r2SCAN meta-GGA run on Ce3AgSiS7 (space group P6_3) finished: cell volume (Z = 2) = 541.2 Å³
HSE06 hybrid DFT run on MgLaCu (space group P4/nmm) finished: cell volume (6 atoms) = 147.3 Å³
SevenNet-l3i5 (machine-learned potential) run on SnHfO3 (space group R3m) finished: cell volume V (hexagonal axes) = 221.1 Å³, number of formula units Z = 3
r2SCAN+D3(BJ) run on Ge3SeS5 (space group R3) finished: unit cell volume (hexagonal axes, Z = 3) = 547.2 Å³
DFT (PBEsol) run on Na2LaBiS4 (space group P2/m) finished: unit cell volume = 193.1 Å³, number of formula units Z = 1
rVV10 run on PbMgSe2 (space group R3m) finished: unit-cell volume (hexagonal axes) = 358.8 Å³, number of atoms in the cell = 12
DFT (PBEsol) run on La2I (space group P-3m1) finished: conventional cell volume (3 atoms) = 104.9 Å³, volume per atom = 34.98 Å³
DFT (PBEsol) run on LaAu2InO4 (space group P-3m1) finished: cell volume V (Z = 1) = 135.9 Å³
DFT (PBEsol) run on Mg2Cd2Zn2SeS5 (space group P1) finished: volume of the conventional unit cell (12 atoms) = 271.0 Å³
r2SCAN meta-GGA run on NbV3Ga2 (space group C2/m) finished: volume of the unit cell = 350.2 Å³, number of formula units Z = 4
r2SCAN meta-GGA run on Cd2HgZnS4 (space group Cm) finished: volume of the unit cell = 384.0 Å³, number of atoms in the cell = 16
MACE-MPA-0 (machine-learned potential) run on Sc2TiCu3 (space group Cmmm) finished: unit-cell volume (Z = 2) = 196.1 Å³, volume per atom = 16.34 Å³
r2SCAN meta-GGA run on Ni3Zn (space group Pm-3m) finished: volume of the unit cell = 44.08 Å³, number of formula units Z = 1, volume per atom = 11.02 Å³
r2SCAN meta-GGA run on Au2AgCu (space group Cmmm) finished: conventional cell volume (Z = 2) = 128.5 Å³
r2SCAN meta-GGA run on Ca4CrN4 (space group P-1) finished: cell volume (Z = 2) = 270.9 Å³
HSE06 hybrid DFT run on ordered Rh5Sn0.5Ge2.5 (space group Pm) finished: unit cell volume (16 atoms) = 227.4 Å³
r2SCAN meta-GGA run on Ti7InAl2B8Sb (space group P3m1) finished: cell volume = 238.1 Å³, number of formula units Z = 1
DFT (PBE) run on fcc Ru finished: unit cell volume = 55.51 Å³, number of atoms in the cell = 4, volume per atom = 13.88 Å³
DFT-LDA run on Mn4FeIr3 (space group I4/mmm) finished: unit cell volume = 198.9 Å³, number of atoms in the cell = 16
GFN1-xTB (tight binding) run on GaAs (space group P6_3/mmc) finished: cell volume V (Z = 2) = 79.29 Å³
WC run on Sc4BSb2 (space group I4/mmm) finished: conventional cell volume = 297.2 Å³, number of atoms in the cell = 14, volume per atom = 21.23 Å³
PET-OMat-S+D3(BJ) (machine-learned potential) run on HfS3 (space group P2_1/m) finished: unit cell volume = 158.5 Å³, number of formula units Z = 2, volume per atom = 19.81 Å³
r2SCAN+rVV10 run on BaMg2Cd3 (space group P4/mmm) finished: unit cell volume (6 atoms) = 150.6 Å³, volume per atom = 25.10 Å³
PBEsol+D3(BJ) run on thortveitite-type In2Si2O7 finished: unit-cell volume = 263.3 Å³, number of atoms in the cell = 22